Calculated properties

NiRh₃Ir₃ in P6₃/m by r2SCAN meta-GGA → cell volume V (14 atoms) 190.1 Å³
CaMgY₂O₈ in Cm by MACE-MPA-0 (machine-learned potential) → unit-cell volume (24 atoms) 327.5 Å³
MoNb2N3 in P-3m1 by DFT (PBE) → cell volume (Z = 1) 63.68 Å³
Pd₃S₂ in R32 by DFT (PBEsol) → conventional cell volume (hexagonal axes) 249.6 Å³, number of formula units Z 3
inverse perovskite lithium barium fluoride by r2SCAN0 → unit cell volume 62.20 Å³, number of atoms in the cell 5, volume per atom 12.44 Å³
BaSrTe₂ in P4/mmm by r2SCAN+D3(BJ) → unit cell volume 161.2 Å³, number of formula units Z 1
InAuSb in F4̄3m by HSE06 hybrid DFT → cell volume V (Z = 4) 302.2 Å³
Ca2VNbO6 in P4/mmm by CHGNet 0.3.0 (machine-learned potential) → cell volume 127.0 Å³, number of formula units Z 1
Yb2Ti2O7 in Fd-3m by revPBE → volume of the conventional unit cell (Z = 8) 1057 Å³, volume per atom 12.01 Å³
Ca₂MnI₆ in R3̄ by BEEF-vdW → cell volume V (hexagonal axes) 1142 Å³, number of atoms in the cell 27
Be₄FeGe in F4̄3m by DFT (PBEsol) → conventional cell volume (24 atoms) 208.4 Å³
Ta₃Mo₅ in Cmmm by GAM → conventional cell volume (16 atoms) 264.6 Å³, volume per atom 16.54 Å³